DFT results

Zr2NiN in Cmcm by DFT (r2SCAN) => unit cell volume 230.1 Å³, number of formula units Z 4
WP5O15 in P21/m by r2SCAN+U+rVV10 => unit cell volume (42 atoms) 579.6 Å³
Ga4NP2As in Pm by DFT-PBEsol => unit cell volume (8 atoms) 145.3 Å³
ZnZrIrNi in F-43m by hybrid DFT (HSE06) => unit cell volume 239.7 Å³, number of atoms in the cell 16, volume per atom 14.98 Å³
LaNiGe in I41md by DFT (r2SCAN) => unit cell volume (12 atoms) 253.4 Å³
YB2C in Pbam by DFT (r2SCAN) => unit cell volume (Z = 4) 172.2 Å³, volume per atom 10.76 Å³
NiAu3 in P4/mmm by r2SCAN+rVV10 => unit cell volume 61.88 Å³, number of atoms in the cell 4
Cd3Pt4Zn in I4/mmm by DFT (r2SCAN) => unit cell volume (16 atoms) 261.2 Å³, volume per atom 16.33 Å³
MgCu2-type ZrZn2 by DFT (r2SCAN) => unit cell volume 395.9 Å³, number of formula units Z 8
TiN in P-6m2 by DFT (r2SCAN) => unit cell volume 19.54 Å³, number of atoms in the cell 2
Sc3BSn in Pm-3m by DFT (r2SCAN) => unit cell volume 100.8 Å³, number of atoms in the cell 5
L12 ScAl3 in Pm-3m by DFT-PBEsol => unit cell volume (Z = 1) 67.61 Å³
Li3NbO4 in Imm2 by DFT (r2SCAN) => unit cell volume 301.6 Å³, number of formula units Z 2, volume per atom 18.85 Å³
YAl2Si2 in P-3m1 by DFT-PBEsol => unit cell volume (Z = 1) 97.97 Å³, volume per atom 19.59 Å³
YGe2 in P6/mmm by PET-OMat-S (machine-learned potential) => unit cell volume (3 atoms) 65.70 Å³, volume per atom 21.90 Å³
AgAuO2 in Pmmm by DFT (r2SCAN) => unit cell volume 60.58 Å³, number of atoms in the cell 4
TiSe3 in P21/m by HSE06+D3 => unit cell volume (8 atoms) 172.6 Å³
Rh3Mg2In in P4/mmm by hybrid DFT (HSE06) => unit cell volume (6 atoms) 91.45 Å³, volume per atom 15.24 Å³
TiGe2O6 in C222 by rigid-ion Morse (force field) => unit cell volume 319.9 Å³, number of formula units Z 2
Cu3Rh in Pm-3m by DFT-PBEsol => unit cell volume 48.00 Å³, number of atoms in the cell 4, volume per atom 12.00 Å³
Be3Zn3S5Se in P3m1 by DFT-PBEsol => unit cell volume 205.7 Å³, number of atoms in the cell 12
La2SnO2S3 in Pnma by DFT (r2SCAN) => unit cell volume 664.6 Å³, number of atoms in the cell 32
TaNb in Cmmm by SevenNet-l3i5 (machine-learned potential) => unit cell volume 73.21 Å³, number of formula units Z 2
cubic quadruple perovskite SrMn7O12 by DFT-PBEsol => unit cell volume (Z = 2) 398.3 Å³